Calculated properties

When Li2SiCl6 in P-31m is calculated with r²SCAN+rVV10, the calculated density is 2.48 g/cc, the E_compound − E_competing phases is 213 meV/atom and the energy of cohesion is 3.34 eV atom⁻¹.
When Rh2RbO4 in P2/m, No. 10 is calculated with r²SCAN, the calculated density is 5.50 g/cc, the E_compound − E_competing phases is 51 meV/atom, the energy of cohesion is 4.42 eV atom⁻¹ and the DOS at EF is 0.40 per eV per atom.
In the lab, TaBO4 (I41/amd) shows a density of 7.86 g/cm³ (behierite). When zircon-type tantalum borate is calculated with r²SCAN, the calculated density is 8.00 g/cc, the E_compound − E_competing phases is -68 meV/atom and the energy of cohesion is 7.18 eV atom⁻¹.
When PtCuLa4Ba2O10 in Cmmm, No. 65 is calculated with r²SCAN, the calculated density is 7.43 g/cc, the E_compound − E_competing phases is -4 meV/atom and the energy of cohesion is 6.10 eV atom⁻¹.
We ran PBE on YAlB2O6 in R-3, No. 148 and found that its calculated density is 3.88 g/cc, its E_compound − E_competing phases is 17 meV/atom and its energy of cohesion is 6.78 eV atom⁻¹.
We ran r²SCAN on Cu3Ba4TeO12 in R-3m, No. 166 and found that its calculated density is 6.55 g/cc, its E_compound − E_competing phases is 61 meV/atom and its energy of cohesion is 4.59 eV atom⁻¹.
We ran r²SCAN+rVV10 on CaNi2GaO6 in C2 and found that its calculated density is 4.69 g/cc, its E_compound − E_competing phases is 23 meV/atom and its energy of cohesion is 5.00 eV atom⁻¹.
When Sm2OTeF2 in P63/m, No. 176 is calculated with r²SCAN, the calculated density is 7.22 g/cc and the E_compound − E_competing phases is 38 meV/atom.
When Cr3LiO4 in Cmmm, No. 65 is calculated with r²SCAN+U, the calculated density is 4.17 g/cc.
When Zn4Sr in I4/mmm, No. 139 is calculated with r²SCAN, the calculated density is 5.79 g/cc, the E_compound − E_competing phases is 18 meV/atom, the energy of cohesion is 1.78 eV atom⁻¹ and the DOS at EF is 0.48 per eV per atom.
We ran r²SCAN on Cs3ScF6 in R-3c and found that its calculated density is 3.94 g/cc, its E_compound − E_competing phases is 9 meV/atom and its energy of cohesion is 4.67 eV atom⁻¹.
In experiments on BaSe (Fm-3m), the density is 5.02 g/cm³ (B1) and a = 6.59 Å (rock salt). We ran PBEsol on rock-salt barium selenide and found that its calculated density is 5.113 g/cc, its average nearest-neighbor distance is 3.275 Å, its unit cell dimension a is 6.550 Å and its mean bond length between the Ba site and its 6 nearest neighbours is 3.275 Å.
We ran PBE on NaCrSe2 in R-3m and found that its calculated density is 4.59 g/cc, its E_compound − E_competing phases is -50 meV/atom and its energy of cohesion is 3.42 eV atom⁻¹.
We ran r²SCAN on Li3H in R-3m, No. 166 and found that its calculated density is 0.65 g/cc, its energy of cohesion is 1.95 eV atom⁻¹ and its DOS at EF is 0.216 per eV per atom.
When RbNaNb2O6 in Pm is calculated with r²SCAN, the calculated density is 4.95 g/cc.
We ran PBEsol on TaMo2 in I4/mmm and found that its calculated density is 12.88 g/cc, its average nearest-neighbor distance is 2.730 Å, its unit cell dimension a is 3.169 Å, its lattice parameter c is 9.570 Å and its mean bond length between the Mo site and its 10 nearest neighbours is 2.825 Å.
When CsBiHf2O6 in Pmc21 is calculated with r²SCAN, the calculated density is 8.87 g/cc, the E_compound − E_competing phases is 41 meV/atom and the energy of cohesion is 6.10 eV atom⁻¹.
We ran r²SCAN on KZrS2 in P-3m1 and found that its calculated density is 3.54 g/cc, its E_compound − E_competing phases is 40 meV/atom, its energy of cohesion is 4.83 eV atom⁻¹ and its DOS at EF is 0.48 per eV per atom.
We ran r²SCAN on Ir2ZnS4 in Fd-3m, No. 227 and found that its calculated density is 7.69 g/cc, its E_compound − E_competing phases is 3 meV/atom and its energy of cohesion is 4.57 eV atom⁻¹.
We ran PBEsol on Hf2GeP in P63/mmc, No. 194 and found that its calculated density is 10.35 g/cc and its DOS at EF is 0.74 per eV per atom.
We ran r²SCAN on Co2U3Si7 in Cmmm, No. 65 and found that its calculated density is 8.69 g/cc, its E_compound − E_competing phases is -9 meV/atom, its energy of cohesion is 5.38 eV atom⁻¹ and its DOS at EF is 0.52 per eV per atom.
In experiments on Bi4SnSe7 (trigonal), the density is 7.324 g/cm³ (calculated from X-ray cell). We ran r²SCAN+rVV10 on Bi4SnSe7 in P-3m1 and found that its calculated density is 7.27 g/cc, its E_compound − E_competing phases is 6 meV/atom and its energy of cohesion is 3.15 eV atom⁻¹.
We ran PBEsol on ordered Ga0.5Al0.5P in P3m1, No. 156 and found that its calculated density is 3.247 g/cc, its average nearest-neighbor distance is 2.359 Å, its unit cell dimension a is 3.847 Å, its lattice parameter c is 6.332 Å and its mean bond length between the Ga site and its 4 nearest neighbours is 2.361 Å.
We ran r²SCAN+rVV10 on PdB2S4 in C2/m, No. 12 and found that its calculated density is 3.24 g/cc, its E_compound − E_competing phases is 76 meV/atom and its energy of cohesion is 4.60 eV atom⁻¹.
In the lab, InTe (I4/mcm) shows a density of 6.29 g/cm³ (tetragonal). When indium monotelluride-I is calculated with r²SCAN+rVV10, the calculated density is 6.28 g/cc, the energy of cohesion is 2.95 eV atom⁻¹ and the DOS at EF is 0.024 per eV per atom.
When CoFe3Sc2 in R-3m, No. 166 is calculated with r²SCAN, the calculated density is 6.05 g/cc, the E_compound − E_competing phases is -31 meV/atom, the energy of cohesion is 4.71 eV atom⁻¹ and the DOS at EF is 0.32 per eV per atom.
In the lab, NS (P21/c) shows a density of 2.22 g/cm³. We ran r²SCAN on sulfur mononitride in Cmc21, No. 36 and found that its calculated density is 2.00 g/cc, its E_compound − E_competing phases is 600 meV/atom, its energy of cohesion is 3.28 eV atom⁻¹ and its DOS at EF is 0.17 per eV per atom.
We ran r²SCAN on Cu2PtGe in P4/mmm and found that its calculated density is 12.25 g/cc, its energy of cohesion is 4.46 eV atom⁻¹ and its DOS at EF is 0.411 per eV per atom.
We ran PBE on Be2H7P3O7 in C2, No. 5 and found that its calculated density is 1.15 g/cc, its E_compound − E_competing phases is 44 meV/atom and its energy of cohesion is 4.30 eV atom⁻¹.
We ran r²SCAN on PtNd2BaO5 in P4/mbm, No. 127 and found that its calculated density is 8.52 g/cc and its E_compound − E_competing phases is -43 meV/atom.
When Ga3NiCo4Fe2 in R-3m, No. 166 is calculated with PBEsol, the calculated density is 9.03 g/cc and the DOS at EF is 0.33 per eV per atom.
We ran r²SCAN on LiMn2S4 in Fd-3m and found that its calculated density is 3.26 g/cc, its E_compound − E_competing phases is 13 meV/atom, its energy of cohesion is 3.81 eV atom⁻¹ and its DOS at EF is 0.43 per eV per atom.